Br6 Cs1 Rb3 Tl2 (C2/m) | r2SCAN+rVV10 | electron effective mass for density of states calculations: 0.66 m_e | Nc at 300 K: 1.3e+19 cm⁻³ | energy difference between the first and second conduction bands: 0.18 eV | effective mass of holes: 5.9 m_e | density of states effective mass of holes: 8.6 m_e | effective density of states in the valence band at 300 K: 6.3e+20 cm⁻³
Br3 Zn1 (C2) | DFT (PBEsol) | theoretical lowest direct band-gap energy E_dir: 2.422 eV
(110)-oriented Ba2 In1 Zn1 surface (Fm-3m), 14.5 Å thick film | DFT (PBEsol) | near-Fermi-level density of states (DOS, window half-width ≈ 0.2 eV): 0.886 states/eV per atom
As4 Br1 Na1 O6 (Pnma) | r2SCAN+rVV10 shifted to the HSE06 gap | RI at 589 nm (along a): 1.95 | refractive index at 589 nm for light polarized along b: 2.12 | c-axis refractive index at 589 nm: 2.06
Ir1 Mn3 V4 (Pmmm) | r2SCAN meta-GGA | rigidity modulus: 86.7 GPa | elastic modulus: 212 GPa | Poisson ratio (ν): 0.22 | crystal density: 8.51 g/cm3 | bulk modulus: 126 GPa | universal anisotropy: 0.20
Cs3 Pm1 Pr2 Se6 (C2/m) | r2SCAN+rVV10 (remark: 4f levels left out) | distance to the convex hull: 2 meV atom⁻¹ | crystal density: 5.23 g/cm3
Au2 In8 Pd3 (Cmmm) | r2SCAN meta-GGA | small-sphere absorption in water over the 400–700 nm range: 15 μm²/μm³ | small-sphere absorption in water over the 700–1350 nm range: 4.1 μm²/μm³
Cr2 F12 Zn1 (P-1) | r2SCAN+U+rVV10 | T_MFA: 11 K | paramagnetic Curie temperature θp: 11 K | spin-wave bandwidth: 11 meV | spin wave stiffness D: 6.4 meV Å² | micromagnetic exchange constant: 0.03 pJ/m
cubic perovskite CsMgCl3 (Pm-3m) | PET-MAD-S 1.6 (machine-learned potential) | E_form: -2.27 eV per atom
Be4 N4 Th1 (P42/mmc) | r2SCAN meta-GGA | magnetic moment per atom: 0.00 Bohr magnetons per atom
Na1 P3 Si2 (C2) | r2SCAN meta-GGA | distance to the convex hull: 0.0 meV atom⁻¹ | cohesive energy of the solid: 3.80 eV per atom | crystal density: 2.29 g/cm3
Fe1 O6 Sr2 Ta1 (P21/c), T = 300 K | r2SCAN+U | lattice thermal conductivity (κl) along [100]: 3.4 W/m·K | b-direction phonon thermal conductivity kph: 3.6 W/m·K | κ_lat (c axis): 3.1 W/m·K
PbCrO4 (P21/c) | revTPSS | E_form: -1.60 eV per atom; vs experiment: formation enthalpy = -930.9 kJ/mol (298.15 K)
Ag1 As1 Ca2 Ni2 O12 V2 (I41/acd) | r2SCAN+U | crystal density: 4.71 g/cm3 | E_hull (compound itself excluded from the hull): -8 meV atom⁻¹
Ba6 N1 P2 (P21/c) | r2SCAN+rVV10 | effective mass of electrons along the crystallographic b axis: 0.99 m_e | electron effective mass me* at 10° from the (001) normal: 1.1 m_e | me* (10° from [100]): 2.4 m_e
Cu6 Ge1 Pd2 (C2/m) | r2SCAN meta-GGA | reflectivity at 450 nm: 57 % | reflectivity at 550 nm: 59 % | reflectivity at 633 nm: 65 % | reflectivity at 650 nm: 66 %
Ca2 Ge3 Pt2 (Cmcm) | r2SCAN meta-GGA | color coordinate L*: 73 | redness (a*): 0.00 | colour coordinate b*: -1 | chroma (C*ab): 1
Li2 Nb1 O6 Ta1 (R3), N-for-O substitution, 9b (0.05 0.7 0.28), allowed μi giving the lowest defect E_form | r2SCAN with HSE06 band edges | formation energy ΔEf with the Fermi level at the center of the bandgap: 2.25 eV
F13 Hf2 Na5 (C2/m) | r2SCAN meta-GGA | band gap Eg neglecting spin-orbit coupling (r2SCAN): 7.59 eV
Ag3 Li1 S2 (R-3m) | DFT (PBEsol) | lowest ω_opt(Γ) (< 0 if imaginary): -89.57 cm-1 | mean electronic dielectric constant ε∞: 5.766 | long-wavelength index of refraction (isotropic average): 2.401 | birefringence (ne − no): -0.291
Au8 Ca3 Sb1 (R3m) | r2SCAN meta-GGA | ε2^inter(0.5 eV): 78 | ε2^inter(0.75 eV): 67 | ε2^inter(1 eV): 60 | ε2^inter(1.25 eV): 35 | ε2^inter(1.5 eV): 28 | ε2^inter(2 eV): 16
H4 Se1 Y2 (R-3m) | r2SCAN meta-GGA | average Bader volume of Y: 13.9 Å^3 | average Bader volume of H: 8.1 Å^3 | average Bader volume of Se: 27.7 Å^3
Cd1 Na2 O8 S2 (C2/c) | r2SCAN meta-GGA | high-frequency dielectric constant: 2.52 | vibrational part of the static dielectric constant: 5.99 | refractive index (RI): 1.59 | birefringence δ: 0.027 | reflectivity below the band gap: 0.052 | electronic polarizability volume: 13.0 Å³ per formula unit
As2 Mg1 Ra2 (Ibam) | HSE06 hybrid DFT | theoretical minimum direct band gap: 1.31 eV | theoretical band gap including spin-orbit coupling: 1.32 eV | theoretical lowest direct bandgap including spin-orbit interaction: 1.32 eV